Task: estimate the r2SCAN meta-GGA result for the (110) surface plane of ZnPdPt2O6 (#65) (half a layer of ZnPt termination above 2 O).
Answer: offset of the empty surface band minimum below the bulk CBM 0.87 eV and mean in-plane tensile surface stress -1.7 N/m